[r²SCAN with HSE06 band edges] PtPd2MgO6 (space group Cmmm), vacant Pt site, in equilibrium with the host's decomposition products: formation energy at the VBM for charge state 0 = 2.26 eV, formation energy at the VBM for charge state -1 = 2.27 eV, formation energy at the VBM for charge state -2 = 2.32 eV
[r²SCAN+rVV10 with HSE06 band edges] PmPr2Cs3S6 (space group C2/m), Zr substitutional on Pm, optimal growth conditions for forming the defect (remark: further charges may be stable): formation energy at the VBM for charge state +1 = -1.96 eV, formation energy at the VBM for charge state 0 = 0.68 eV, formation energy at the VBM for charge state -1 = 4.10 eV
[r²SCAN+rVV10 with HSE06 band edges] Ag2GeTeS2 (space group Imm2), F substitutional on S, optimal growth conditions for forming the defect: formation energy at the VBM for charge state +1 = 0.56 eV, formation energy at the VBM for charge state -1 = 2.18 eV
[r²SCAN+rVV10 with HSE06 band edges] Tl3BSe3 (space group P21/m), Si substitutional on B, optimal growth conditions for forming the defect: formation energy at the VBM for charge state +1 = 0.69 eV, formation energy at the VBM for charge state 0 = 1.35 eV, formation energy at the VBM for charge state -1 = 2.04 eV
[r²SCAN with HSE06 band edges] chalcopyrite AlGaAs2 (space group I-42d), interstitial Al, optimal growth conditions for forming the defect (remark: further charges may be stable): formation energy at the VBM for charge state +3 = 1.14 eV, formation energy at the VBM for charge state +2 = 1.71 eV
[r²SCAN+rVV10 with HSE06 band edges] ThK2SeS2 (space group C2/m), Th-on-K antisite, Wyckoff position 2d (0, 0.5, 0.5), growth conditions most favorable for the defect: formation energy at the VBM for charge state -3 = 12.82 eV
[r²SCAN+rVV10 with HSE06 band edges] ZnCd2Te2Se (space group Cmc21), N substitutional on Se, optimal growth conditions for forming the defect: formation energy at the VBM for charge state 0 = 2.80 eV, formation energy at the VBM for charge state -1 = 2.86 eV
[r²SCAN+rVV10 with HSE06 band edges] alpha-ZrI2, vacant Zr site, 2e (0.69, 0.25, 0.0), under optimal growth conditions for forming this defect (remark: further charges may be stable): formation energy at the VBM for charge state 0 = 0.68 eV, formation energy at the VBM for charge state -1 = 1.24 eV, formation energy at the VBM for charge state -2 = 1.95 eV